Computed values

We ran r²SCAN on Cd4BiTeSBr (space group I-4m2) and found that its volume of the unit cell is 420.3 Å³ and its number of atoms in the cell is 16.
When Ba2CaPbS4 (barium calcium lead sulfide) (space group P2/m) is calculated with LDA, the cell volume V is 216.7 Å³ and the number of atoms in the cell is 8.
When Zr2WGe2 (space group P4/mbm) is calculated with PBEsol, the unit cell volume is 173.7 Å³ and the number of atoms in the cell is 10.
When FeSc3O6 (space group Cm) is calculated with r²SCAN, the unit-cell volume is 245.6 Å³ and the number of atoms in the cell is 20.
We ran PBEsol on the Pd-Fe compound PdFe (space group P-6m2) and found that its unit cell volume is 26.55 Å³ and its number of formula units Z is 1.
When the V-Pd compound V7Pd9 (space group I4/mmm) is calculated with MACE-MPA-0 (machine-learned potential), the unit cell volume is 460.7 Å³ and the number of atoms in the cell is 32.
We ran r²SCAN on rutile-type zirconium dioxide and found that its cell volume is 77.18 Å³ and its number of atoms in the cell is 6.
When the Ti-Fe-Rh compound Ti5Fe4Rh (space group P4/mmm) is calculated with TM, the cell volume V is 130.4 Å³ and the number of atoms in the cell is 10.
When HfTi5N6 (hafnium titanium nitride) (space group C2/m) is calculated with r²SCAN, the volume of the unit cell (Z = 2) is 237.5 Å³.
When KBaCaNbO5 (space group P4/nmm) is calculated with r²SCAN, the unit cell volume is 282.8 Å³ and the number of atoms in the cell is 18.
We ran r²SCAN on Hf2GeO6 (space group P-1) and found that its volume of the conventional unit cell (36 atoms) is 384.8 Å³.
We ran PBE on copper gallium telluride (CuGaTe2) (space group P4/mmm) and found that its unit cell volume is 95.05 Å³ and its number of formula units Z is 1.
We ran PET-OMAD-S (machine-learned potential) on Sc6AlInN8 (scandium aluminum indium nitride) (space group Pmm2) and found that its volume of the conventional unit cell is 175.9 Å³, its number of formula units Z is 1 and its volume per atom is 10.99 Å³.
We ran GFN1-xTB (tight binding) on GaAl4P3As2 (space group Imm2) and found that its volume of the unit cell is 433.8 Å³, its number of formula units Z is 2 and its volume per atom is 21.69 Å³.
When the Lu-Co compound LuCo3 (space group R-3m) is calculated with rev-vdW-DF2, the unit cell volume (hexagonal axes) is 493.6 Å³ and the number of formula units Z is 9.
We ran r2SCAN+D4 on Si3(NH3)Cl11N (space group R3) and found that its cell volume V (hexagonal axes) is 1608 Å³, its number of atoms in the cell is 57 and its volume per atom is 28.21 Å³.
When Sn5Ge4Si3 (space group P3m1) is calculated with PBEsol, the volume of the conventional unit cell is 319.6 Å³ and the number of atoms in the cell is 12.
We ran r²SCAN on the Co-Ni-Ag compound Co3Ni2Ag (space group P-6m2) and found that its volume of the conventional unit cell (6 atoms) is 70.87 Å³.
We ran vdW-DF-cx on CaSn2ZnO4 (calcium tin zinc oxide) (space group Imm2) (remark: doubtful: it relaxed to a cell whose proportions differ from the given one's by over 8%) and found that its volume of the conventional unit cell (Z = 2) is 262.9 Å³ and its volume per atom is 16.43 Å³.
When the V-Al compound V2Al (space group I4/mcm) is calculated with PBEsol, the unit cell volume is 169.1 Å³ and the number of formula units Z is 4.
We ran r²SCAN on NaAlSSe (space group R3m) and found that its unit-cell volume (hexagonal axes) is 231.8 Å³, its number of atoms in the cell is 12 and its volume per atom is 19.32 Å³.
When the Mg-Ir-Zn compound MgIrZn2 (space group I4/mmm) is calculated with optB86b-vdW, the cell volume V is 115.8 Å³, the number of atoms in the cell is 8 and the volume per atom is 14.47 Å³.
We ran HSE06 on RbRa2Nb3O10 (rubidium radium niobium oxide) (space group P4/mmm) and found that its volume of the unit cell is 253.1 Å³ and its number of formula units Z is 1.
When Rh2Sb (rhodium antimonide) (space group Fm-3m) is calculated with SevenNet-l3i5 (machine-learned potential), the conventional cell volume is 220.4 Å³ and the number of atoms in the cell is 12.
When Th2Os2Ge2C (space group C2/m) is calculated with r²SCAN, the volume of the unit cell is 265.0 Å³ and the number of formula units Z is 2.
We ran PBE on NaZnAs (sodium zinc arsenide) (space group P4/nmm) and found that its volume of the unit cell is 125.4 Å³ and its number of atoms in the cell is 6.
When ordered Cd0.5Zn0.5S (space group R3m) is calculated with PET-OMat-S (machine-learned potential), the unit cell volume (hexagonal axes, 12 atoms) is 277.1 Å³.
We ran OFR2 on LiFeZrSnO6 (space group R3) (remark: not the ground state; doubtful: the cell isn't fully relaxed) and found that its cell volume V (hexagonal axes, 30 atoms) is 337.0 Å³.
When In5N2Sb2As (space group C2) is calculated with PET-MAD-S 1.6 (machine-learned potential), the cell volume (20 atoms) is 485.6 Å³.
When In3Ta5O17 (space group P-1) is calculated with r²SCAN, the conventional cell volume is 605.0 Å³ and the number of formula units Z is 2.
When BaLaCuS2Se (space group Cmcm) is calculated with r2SCAN+D4, the cell volume V (24 atoms) is 633.4 Å³.
When the Sc-Fe-Ru-In compound Sc2FeRuIn2 (space group Amm2) is calculated with r²SCAN, the unit cell volume is 212.3 Å³ and the number of atoms in the cell is 12.